First-principles data

Crystal, Space group, System, Theory, Remark, Result
La2NiPd, P4/mmm, -, rSCAN, doubtful, average v_F 4.304 10⁵ m/s
Ni3Ga, I4/mmm, -, GGA-PBEsol, -, average v_F 1.831 10⁵ m/s; Voigt–Reuss–Hill shear modulus 73.53 GPa; Hill-averaged Young's modulus 197.3 GPa; C11 282.4 GPa; C12 146.6 GPa; C13 193.8 GPa
LaYCu2, P4/mmm, -, HSE, doubtful, average v_F 5.709 10⁵ m/s
BaSn2, P6/mmm, -, HSE, doubtful, average v_F 5.995 10⁵ m/s
LaBr2 (lanthanum(II) bromide), R3m, "+2.4% (0001) biaxial strain, out-of-plane dimension fixed", r2SCAN+D3(BJ), -, average v_F 0.954 10⁵ m/s; strain energy 7.898 meV atom⁻¹; average in-plane stress (σ_xx + σ_yy)/2 (tensile > 0) 1.410 GPa
CuSn2Sb, R3m, -, optB88-vdW, doubtful, average v_F 8.319 10⁵ m/s
PuGe3, Pm-3m, -, SCAN+rVV10, not the ground state, average v_F 2.211 10⁵ m/s; spin polarization ratio near the Fermi energy 65.27 %; maximum site-projected spin moment 5.061 μ_B
LiMg, P-6m2, -, r²SCAN, doubtful, average v_F 8.867 10⁵ m/s